1. TiCo6Sn6 (P6/mmm): PBEsol+DMFT electronic specific heat coefficient C_el/T 41.52 mJ/(mol K²)
2. Mo3Au2 (I4/mmm): PBEsol+DMFT electronic specific heat coefficient C_el/T 9.375 mJ/(mol K²)